r2SCAN+rVV10 run on C2H8Cl2N4NiS2 in Cc, monoclinic finished: 3d orbital population per Ni atom (occupied states) = 8.4, band center ε_3d − E_VBM of occupied Ni states = -2.31 eV, 2p orbital population per C atom (occupied states) = 1.9, band center ε_2p − E_VBM of occupied C states = -6.52 eV, 2p orbital population per N atom (occupied states) = 4.1, band center ε_2p − E_VBM of occupied N states = -6.31 eV
r2SCAN+rVV10 run on Na3Ce2PuTe6 in C2/m, monoclinic finished: 5s orbital population per Te atom (occupied states) = 1.7, band center ε_5s − E_VBM of occupied Te states = -10.61 eV, 5p orbital population per Te atom (occupied states) = 4.7, band center ε_5p − E_VBM of occupied Te states = -2.20 eV
r2SCAN run on BaPt4Sn4 in P42/n, tetragonal finished: 5p orbital population per Sn atom (occupied states) = 2.7, mean energy of the filled tin 5p states measured from the Fermi level = -3.72 eV
r2SCAN+rVV10 run on C6H14Cl2N2O2Zn in P-1, triclinic finished: 2p orbital population per C atom (occupied states) = 2.9, band center ε_2p − E_VBM of occupied C states = -4.20 eV, 2p orbital population per O atom (occupied states) = 4.4, band center ε_2p − E_VBM of occupied O states = -3.99 eV, 3p orbital population per Cl atom (occupied states) = 5.7, band center ε_3p − E_VBM of occupied Cl states = -1.22 eV
r2SCAN+rVV10 run on Sr2ScZrAs4 in P2/m, monoclinic finished: 3d orbital population per Sc atom (occupied states) = 1.7, 4d orbital population per Zr atom (occupied states) = 2.7, 4s orbital population per As atom (occupied states) = 1.7, mean energy of the filled arsenic 4s states measured from the Fermi level = -9.77 eV, 4p orbital population per As atom (occupied states) = 4.3, mean energy of the filled arsenic 4p states measured from the Fermi level = -1.67 eV
r2SCAN run on Sc2Mg3Pt4 in C2/m finished: 3d orbital population per Sc atom (occupied states) = 1.9, mean energy of the filled scandium 3d states measured from the Fermi level = -2.88 eV, 5d orbital population per Pt atom (occupied states) = 9.2, mean energy of the filled platinum 5d states measured from the Fermi level = -3.61 eV
r2SCAN+rVV10 run on C12H17FN2O3 in P-1, triclinic finished: 2p orbital population per N atom (occupied states) = 3.3, band center ε_2p − E_VBM of occupied N states = -5.65 eV, 2p orbital population per F atom (occupied states) = 5.2, band center ε_2p − E_VBM of occupied F states = -5.75 eV
r2SCAN+rVV10 run on TlAcI4 in C2/m, monoclinic finished: 6s orbital population per Tl atom (occupied states) = 2.0, band center ε_6s − E_VBM of occupied Tl states = -3.73 eV, 6p orbital population per Tl atom (occupied states) = 0.9, 6d orbital population per Ac atom (occupied states) = 1.7, 5f orbital population per Ac atom (occupied states) = 0.5, band center ε_5f − E_VBM of occupied Ac states = -2.26 eV